Calculated properties

We ran r²SCAN shifted to the HSE06 gap on YAuOSe (Cmme) and found that its computed onset above band gap is 0.69 eV, its onset of direct absorption at 10 per μm is 2.07 eV and its efficiency of an ideal solar cell 0.5 μm thick by direct absorption is 18.3 %.